DFT results

formula	symmetry	method	magnetic moment per atom [μB/atom]
VMnNiIr	Pmmm	r²SCAN	0.60
Ta2NbTiS8	Pmm2, No. 25	LDA	0.00